Calculated properties

Q: What does DFT (PBEsol) give for Pb4SnSe2Te3 (Imm2)?
A: The volume of the conventional unit cell (20 atoms) is 620.6 Å³ and the volume per atom is 31.03 Å³.

Task: estimate the r2SCAN+rVV10 result for ZrNb6C (I4/mmm).
Answer: volume of the conventional unit cell 271.8 Å³, number of atoms in the cell 16 and volume per atom 16.99 Å³

Task: estimate the PBE+U result for hexagonal GdFeCo$_{3}$B (P6/mmm, hexagonal).
Answer: volume of the conventional unit cell 152.0 Å³ and number of atoms in the cell 12

Task: estimate the r2SCAN+SOC result for trigonal MgYAlSn$_{2}$ (P3m1, trigonal).
Answer: volume of the conventional unit cell (5 atoms) 130.8 Å³ and volume per atom 26.16 Å³

Task: estimate the r2SCAN meta-GGA result for tetragonal TiNi$_{5}$Pt$_{5}$ZnAl$_{8}$ (I$\bar{4}$, tetragonal).
Answer: volume of the conventional unit cell (40 atoms) 531.6 Å³

Q: What does r2SCAN+rVV10 give for tetragonal Ag$_{4}$Cd (I4/m, tetragonal)?
A: The volume of the conventional unit cell is 174.4 Å³ and the number of atoms in the cell is 10.

Q: What does DFT (PBE) give for orthorhombic Ti$_{2}$SO (Imm2, orthorhombic)?
A: The volume of the conventional unit cell (8 atoms) is 101.3 Å³.

Q: What does DFT (PBE) give for rhombohedral CsPrTe$_{2}$ (R$\bar{3}$m, rhombohedral)?
A: The volume of the conventional unit cell (hexagonal axes) is 616.2 Å³ and the number of atoms in the cell is 12.

Task: estimate the r2SCAN meta-GGA result for hexagonal Th$_{3}$Pd$_{5}$ (P$\bar{6}$2m, hexagonal).
Answer: volume of the conventional unit cell (Z = 1) 175.0 Å³

Task: estimate the PBE+D3 result for trigonal BeCl$_{2}$ (P$\bar{3}$m1, trigonal).
Answer: volume of the conventional unit cell 53.23 Å³ and number of formula units Z 1

Q: What does TM give for YTiZrIr2 (I-4m2)?
A: The volume of the conventional unit cell (Z = 2) is 204.3 Å³.

Task: estimate the MACE-MPA-0 (machine-learned potential) result for Nb2Se8I (I422).
Answer: volume of the conventional unit cell (44 atoms) 1260 Å³

Q: What does PET-MAD-S 1.6 (machine-learned potential) give for tetragonal TiAg$_{2}$ (P4/nmm, tetragonal)?
A: The volume of the conventional unit cell (6 atoms) is 103.2 Å³.

Task: estimate the HSE06 hybrid DFT result for monoclinic Mg$_{3}$LuSc$_{2}$N$_{3}$O$_{3}$ (C2/m, monoclinic).
Answer: volume of the conventional unit cell 263.8 Å³, number of atoms in the cell 24 and volume per atom 10.99 Å³

Q: What does r2SCAN meta-GGA give for tetragonal Sc$_{5}$Pt$_{4}$Cu (P4/mmm, tetragonal)?
A: The volume of the conventional unit cell (Z = 1) is 175.5 Å³.

Q: What does DFT (PBEsol) give for orthorhombic Cu$_{2}$CdSnSe$_{4}$ (Ama2, orthorhombic)?
A: The volume of the conventional unit cell (32 atoms) is 771.8 Å³ and the volume per atom is 24.12 Å³.

Task: estimate the DFT (PBEsol) result for tetragonal CoNi$_{4}$Ag$_{3}$ (P4mm, tetragonal).
Answer: volume of the conventional unit cell 102.2 Å³ and number of atoms in the cell 8

Q: What does TM give for MgPd2Zn (Cmmm)?
A: The volume of the conventional unit cell is 116.0 Å³ and the number of formula units Z is 2.

Task: estimate the HSE06 hybrid DFT result for orthorhombic RbTiTaO$_{5}$ (Pnma, orthorhombic).
Answer: volume of the conventional unit cell 471.7 Å³ and number of atoms in the cell 32

Q: What does r2SCAN meta-GGA give for orthorhombic PdPt$_{2}$Pb$_{7}$ (Fmm2, orthorhombic)?
A: The volume of the conventional unit cell is 2038 Å³ and the number of atoms in the cell is 80.

Q: What does DFT-LDA give for rhombohedral Zn$_{5}$SeTe$_{4}$ (R3m, rhombohedral)?
A: The volume of the conventional unit cell (hexagonal axes, 30 atoms) is 776.5 Å³ and the volume per atom is 25.88 Å³.

Q: What does BEEF-vdW give for tetragonal ZrAgGa$_{2}$ (P4/mmm, tetragonal)?
A: The volume of the conventional unit cell (Z = 1) is 72.67 Å³.

Task: estimate the r2SCAN meta-GGA result for tetragonal Nb$_{2}$TaCN$_{2}$ (I4mm, tetragonal).
Answer: volume of the conventional unit cell 131.7 Å³ and number of atoms in the cell 12

Task: estimate the r2SCAN meta-GGA result for tetragonal GdNi$_{4}$As$_{2}$ (P4$_{2}$/mnm, tetragonal).
Answer: volume of the conventional unit cell 196.2 Å³ and number of atoms in the cell 14